Calculated properties

r²SCAN shifted to the HSE06 gap gives NbCrBa2S6 (space group C2/m, no. 12) a refractive index in the long-wavelength limit of 3.16, an electronic contribution to the dielectric constant of 9.98, an index of refraction n for 589 nm light of 4.18, a Δn(λ → ∞) of 0.177, a birefringence (λ = 589 nm) of 0.567 and a photon energy at which the direct absorption coefficient reaches 1 μm⁻¹ of 1.41 eV.

r2SCAN predicts that Ca2SiF8 (space group C2/m, no. 12) (at 600 K) has a cubic anharmonic force as a percentage of the harmonic force at classical thermal displacements of 21, a percentage contribution of four-phonon processes to the scattering of heat-carrying phonons of 24 and a Wigner coherence term as a percentage of total κL of 26.

r2SCAN gives Y2Ag5Si2 (space group P4/mmm) a compression modulus of 90 GPa.

r2SCAN gives La2CaF8 (space group C2/m, no. 12) a phonon free energy at 50 K of 44 meV atom⁻¹, a phonon free energy at 100 K of 41 meV atom⁻¹, a phonon free energy at 200 K of 28 meV atom⁻¹, a phonon free energy at 298 K of 6 meV atom⁻¹, a phonon free energy at 600 K of -105 meV atom⁻¹ and a phonon free energy at 1000 K of -309 meV atom⁻¹.